Compound  Space group  Theory  Result
intermetallic Ca3LaGa8  P6/mmm, no. 191  r²SCAN  cell volume 278.0 Å³; number of atoms in the cell 12
intermetallic RuCo3NiAg3  P1, no. 1  GGA-PBEsol  conventional cell volume (16 atoms) 211.2 Å³
TaCo3  R-3m  GGA-PBEsol  cell volume V (hexagonal axes) 415.0 Å³; number of atoms in the cell 36; volume per atom 11.53 Å³
Be1 Cd2 S2 Se1  P3m1, no. 156  GGA-PBE  conventional cell volume 138.8 Å³; number of formula units Z 1